DFT results

Cd3S2Se in R3, As atom occupying a Se lattice site (AsSe) (site 2 of 2), 1 of 4 replaced by HSE06 => calculated widest gap near the Fermi level 1.413 eV, calculated gap between filled and empty levels 0.000 eV